Computed values

Calculations on HfPd4Sn3 in R-3m with PET-OMAD-S (machine-learned potential) yield a unit cell volume (hexagonal axes) of 431.3 Å³, a number of atoms in the cell of 24 and a volume per atom of 17.97 Å³.

Calculations on ZnTi2SnO6 in P-3 with DFT-r2SCAN yield a unit-cell volume of 263.4 Å³, a number of atoms in the cell of 20 and a volume per atom of 13.17 Å³.

With DFT-PBEsol, we obtain for CuInS2 in P3m1 a unit cell volume (Z = 1) of 83.09 Å³.

With vdW-DF3-opt2, we obtain for Zn2GeTe4 in I-4 a cell volume (Z = 2) of 415.6 Å³.

With DFT-r2SCAN, we obtain for Be4AlO4N in P1 a unit cell volume of 76.30 Å³, a number of atoms in the cell of 10 and a volume per atom of 7.630 Å³.

Calculations on Ba5Ta4O15 in P-3m1 with DFT-r2SCAN yield a volume of the conventional unit cell (24 atoms) of 345.1 Å³.

With r2SCAN+rVV10, we obtain for MgSiF6·6H2O in P21/c a unit-cell volume (52 atoms) of 487.2 Å³ and a volume per atom of 9.370 Å³.

Calculations on PbGeSnSSe2 in Amm2 with SevenNet-0 (machine-learned potential) yield a volume of the unit cell of 647.9 Å³, a number of atoms in the cell of 24 and a volume per atom of 27.00 Å³.

Calculations on MgCd2STe2 in Cm with DFT-r2SCAN yield a volume of the unit cell of 371.7 Å³ and a number of formula units Z of 2.

With DFT-r2SCAN, we obtain for SrSb3 in C2/m a unit cell volume (16 atoms) of 528.2 Å³.

Calculations on YbMg2Bi2 in P-3m1 with r2SCAN+rVV10 yield a cell volume V (Z = 1) of 146.1 Å³.

With GAM, we obtain for Cd2GeSiN4 in I-4 a cell volume of 207.8 Å³ and a number of formula units Z of 2.

With MS-PBEl, we obtain for Ni5Sn in Cmmm a cell volume (12 atoms) of 141.3 Å³.

With MS1, we obtain for RhPt in P4/nmm a conventional cell volume of 56.80 Å³ and a number of atoms in the cell of 4.

With revTPSS, we obtain for FeCo3 in P-6m2 a unit cell volume of 42.44 Å³, a number of formula units Z of 1 and a volume per atom of 10.61 Å³.

Calculations on Rb2Pb2(CO3)3 in I213 with DFT-r2SCAN yield a volume of the conventional unit cell (64 atoms) of 973.4 Å³.

Calculations on Cd3Zn2Te5 in I-4m2 with DFT-r2SCAN yield a volume of the conventional unit cell (20 atoms) of 649.5 Å³.

Calculations on Cd6HgTe7 in R3m with PET-OMat-S (machine-learned potential) yield a cell volume V (hexagonal axes) of 1532 Å³ and a number of atoms in the cell of 42.

With DFT-r2SCAN, we obtain for In4PAs3 in P-4m2 a unit cell volume of 222.2 Å³ and a number of formula units Z of 1.

Calculations on Mg4As3P5 in P1 with DFT-HSE06 yield a volume of the conventional unit cell of 292.9 Å³ and a number of atoms in the cell of 12.

With DFT-r2SCAN, we obtain for Sc2MnAl3 in R-3m a unit cell volume (hexagonal axes, 18 atoms) of 319.0 Å³ and a volume per atom of 17.72 Å³.

Calculations on Fe3Co4Pt in Cmmm with MACE-MPA-0 (machine-learned potential) yield a conventional cell volume (Z = 2) of 195.3 Å³.

With MACE-MPA-0 (machine-learned potential), we obtain for Pt2Al3 in P-3m1 a unit cell volume (5 atoms) of 80.80 Å³.

Calculations on Po3Se4S2 in P1 with HSE06+D3(BJ) yield a unit cell volume of 237.4 Å³ and a number of atoms in the cell of 9.